Computed values

With r2SCAN meta-GGA, we obtain for the triclinic LiC2HO2(010) surface (space group P-1) (4.7 Å film) a film thickness measured between the outermost atomic centers of 2.954 Å and a separation of the closest pair of atoms of 1.084 Å.